Computed values

Ba7Br2Cl12 (P-6, hexagonal) by r2SCAN+rVV10 -> vibrational entropy (50 K) 151 J/(mol K), vibrational entropy (100 K) 374 J/(mol K), vibrational entropy (200 K) 687 J/(mol K), vibrational entropy (298 K) 884 J/(mol K), vibrational entropy (600 K) 1243 J/(mol K), vibrational entropy (1000 K) 1510 J/(mol K)
Li4PaHf3S8 (R-3m) by DFT-r2SCAN -> energy above hull 50 meV/atom, cohesive energy 5.15 eV/atom, states at Fermi level 0.29 per eV per atom, unenhanced Sommerfeld coefficient 10.9 mJ/(mol K²), density 6.05 g/cm³, formation energy with spin-orbit coupling -1.682 eV/atom
ScBr (R-3m) by PBEsol, harmonic -> ratio of the lowest phonon gap's upper edge to its lower (1 if there is no gap) by PBEsol 1.16, zero-point energy by PBEsol 27.4 meV per atom, vibrational entropy at 298 K by PBEsol 73.0 J/(mol K)
InSbS (Pnma) by r2SCAN+rVV10, harmonic, at constant volume -> harmonic heat capacity at 298 K by r2SCAN 70.8 J/(mol K)
thorium nitride iodide (ThNI) (P4/nmm, tetragonal) by r2SCAN+rVV10 -> isochoric heat capacity (50 K) 27.9 J/(mol K), isochoric heat capacity (100 K) 43.8 J/(mol K), isochoric heat capacity (200 K) 57.9 J/(mol K), isochoric heat capacity (298 K) 65.1 J/(mol K), isochoric heat capacity (600 K) 72.0 J/(mol K), isochoric heat capacity (1000 K) 73.8 J/(mol K)
FePS (P21/c) by DFT-r2SCAN -> vibrational entropy (50 K) 0.6 J/(mol K), vibrational entropy (100 K) 6.3 J/(mol K), vibrational entropy (200 K) 28.5 J/(mol K), vibrational entropy (298 K) 49.8 J/(mol K), vibrational entropy (600 K) 96.3 J/(mol K), vibrational entropy (1000 K) 133.2 J/(mol K)
GeSb4Te4 (P-3m1) by r2SCAN+rVV10 -> energy above hull 23 meV/atom, cohesive energy 2.88 eV/atom, states at Fermi level 0.03 per eV per atom, unenhanced Sommerfeld coefficient 0.72 mJ/(mol K²), density 6.40 g/cm³, formation energy with spin-orbit coupling -0.068 eV/atom; vs observed: GeSb4Te4 (trigonal): density 6.507 g/cm³ (calculated from X-ray cell)
NiPtCuAl5 (P4mm, tetragonal) by PBEsol+DMFT -> electronic heat capacity coefficient γ 6.184 mJ/(mol K²)
Ti2PtAl3 (P63/mmc, hexagonal) by PBEsol+DMFT -> electronic heat capacity coefficient γ 20.460 mJ/(mol K²)
Y4SiCSb (Cmcm, orthorhombic) by DFT-r2SCAN -> energy above hull 45 meV/atom, cohesive energy 5.29 eV/atom, states at Fermi level 0.55 per eV per atom, unenhanced Sommerfeld coefficient 9.03 mJ/(mol K²), density 4.98 g/cm³, formation energy with spin-orbit coupling -0.816 eV/atom
Sc3RhGa5 (P-62m, hexagonal) by DFT-r2SCAN -> energy above hull 0.0 meV/atom, cohesive energy 4.34 eV/atom, states at Fermi level 0.28 per eV per atom, unenhanced Sommerfeld coefficient 6.03 mJ/(mol K²), density 6.27 g/cm³
aluminium vanadate (AlVO4) (I-4, tetragonal) by DFT-r2SCAN -> vibrational entropy (50 K) 16.2 J/(mol K), vibrational entropy (100 K) 38.4 J/(mol K), vibrational entropy (200 K) 82.2 J/(mol K), vibrational entropy (298 K) 118.8 J/(mol K), vibrational entropy (600 K) 201.6 J/(mol K), vibrational entropy (1000 K) 271.8 J/(mol K)
Co2Ag3Cu3 (Amm2, orthorhombic), strained +3% in shear between [010] and [001] by PBEsol+DMFT -> electronic heat capacity coefficient γ 112.64 mJ/(mol K²)
pyrite-type GeN2 by PET-OMAD-S (machine-learned potential) -> lowest optical phonon at the zone centre (negative if imaginary) 218.2 cm⁻¹, mean linear thermal expansion coefficient at 300 K 4.884 10⁻⁶/K, mean Grüneisen parameter at 300 K 1.196, heat capacity at constant pressure at 300 K 45.45 J/(mol K), entropy at 298.15 K 33.27 J/(mol K)
KVH2Cl8 (P-1) by r2SCAN+rVV10 -> isochoric heat capacity (50 K) 104 J/(mol K), isochoric heat capacity (100 K) 173 J/(mol K), isochoric heat capacity (200 K) 236 J/(mol K), isochoric heat capacity (298 K) 258 J/(mol K), isochoric heat capacity (600 K) 277 J/(mol K), isochoric heat capacity (1000 K) 286 J/(mol K)
Sc6IrCo5 (Cmmm, orthorhombic) by PBEsol+DMFT -> electronic heat capacity coefficient γ 18.71 mJ/(mol K²)
MnGeON (P4/nmm) by r2SCAN+rVV10 -> energy above hull 349 meV/atom, cohesive energy 4.54 eV/atom, states at Fermi level 0.011 per eV per atom, unenhanced Sommerfeld coefficient 0.12 mJ/(mol K²), density 4.80 g/cm³
Au4GaSn (C2/m, monoclinic) by DFT-r2SCAN -> energy above hull 61 meV/atom, cohesive energy 3.36 eV/atom, states at Fermi level 0.29 per eV per atom, unenhanced Sommerfeld coefficient 4.14 mJ/(mol K²), density 14.27 g/cm³, formation energy with spin-orbit coupling -0.058 eV/atom
FeIrSe3 (Cmc21, orthorhombic) by PBEsol+DMFT -> electronic heat capacity coefficient γ 7.710 mJ/(mol K²)
Rh6CuNiAl4 (I4/mmm, tetragonal), ε_biax = +2.4% in the (001) plane by PBEsol+DMFT -> electronic heat capacity coefficient γ 35.92 mJ/(mol K²)
amorphous Sb48Te35Se17 by r2SCAN+rVV10 (remark: a learned potential made the glass) -> vibrational entropy at 300 K 5.89 k_B per atom, zero-point energy 18.1 meV/atom
Cu2PdSn (P4/mmm, tetragonal) by DFT-PBEsol -> mean linear thermal expansion coefficient at 300 K 16.31 10⁻⁶/K, mean Grüneisen parameter at 300 K 2.596, heat capacity at constant pressure at 300 K 101.08 J/(mol K), entropy at 298.15 K 156.68 J/(mol K)
Pt4Ge (I4/mmm) by PET-MAD, harmonic, on a structure that the potential relaxed and DFT didn't -> ratio of the lowest phonon gap's upper edge to its lower (1 if there is no gap) by a learned potential 1.2, zero-point energy by a learned potential 23.3 meV per atom, vibrational entropy at 298 K by a learned potential 206.5 J/(mol K)
TaFeIr2 (P4/mmm, tetragonal) by DFT-r2SCAN -> energy above hull 18 meV/atom, cohesive energy 7.24 eV/atom, states at Fermi level 0.38 per eV per atom, unenhanced Sommerfeld coefficient 3.56 mJ/(mol K²), density 17.89 g/cm³, formation energy with spin-orbit coupling -0.526 eV/atom
LaTiPt2Zn (I-4m2, tetragonal) by PBEsol+DMFT -> electronic heat capacity coefficient γ 16.865 mJ/(mol K²)
NbMo (Pm-3m, cubic) by PET-OMAD-S (machine-learned potential) -> mean linear thermal expansion coefficient at 300 K 6.527 10⁻⁶/K, mean Grüneisen parameter at 300 K 1.653, heat capacity at constant pressure at 300 K 47.24 J/(mol K), entropy at 298.15 K 61.10 J/(mol K)
Ni8Zn2As (Immm) by DFT-r2SCAN -> energy above hull 88 meV/atom, cohesive energy 3.99 eV/atom, states at Fermi level 0.75 per eV per atom, unenhanced Sommerfeld coefficient 19.4 mJ/(mol K²), density 8.80 g/cm³
YIr3B (Pm-3m) by DFT-r2SCAN -> energy above hull 39 meV/atom, cohesive energy 7.03 eV/atom, states at Fermi level 0.47 per eV per atom, unenhanced Sommerfeld coefficient 5.50 mJ/(mol K²), density 15.17 g/cm³, formation energy with spin-orbit coupling -0.656 eV/atom
perovskite-type TbRh3B by DFT-r2SCAN -> energy above hull 0.0 meV/atom, states at Fermi level 0.61 per eV per atom, unenhanced Sommerfeld coefficient 7.15 mJ/(mol K²), density 10.91 g/cm³, net moment without 4f moments 0.53 μB per formula unit
W2MoVO8 (Cmm2) by PBEsol+DMFT -> electronic heat capacity coefficient γ 29.82 mJ/(mol K²)
a-Sn0.75W0.15In0.1O2.1 by r2SCAN+rVV10 (remark: a learned potential made the glass) -> vibrational entropy at 300 K 2.38 k_B per atom, zero-point energy 69.9 meV/atom
a-Te0.5Se0.38As0.12 by r2SCAN+rVV10 (remark: a learned potential made the glass) -> vibrational entropy at 300 K 5.75 k_B per atom, zero-point energy 20.1 meV/atom